Calculated properties

1T-zirconium(IV) telluride, (0001) facet
functional: PET-MAD, on a structure that it relaxed and DFT didn't
adsorption energy of H by a learned potential, which relaxed the structure: 0.73 eV
adsorption energy of CO by a learned potential, which relaxed the structure: -0.06 eV
adsorption energy of H less that of CO by a learned potential, which relaxed the structure: 0.79 eV

IrGa₃ (Cmcm, no. 63), (010) facet
functional: learned potential, on a structure that it relaxed and DFT didn't
adsorption energy of H by a learned potential, which relaxed the structure: -0.39 eV
adsorption energy of O by a learned potential, which relaxed the structure: -0.24 eV
adsorption energy of H less that of O by a learned potential, which relaxed the structure: -0.14 eV